Calculations on monoclinic Ti$_{6}$CP$_{2}$ (space group C2/m) with r²SCAN yield a cell volume V of 253.3 Å³ and a number of atoms in the cell of 18.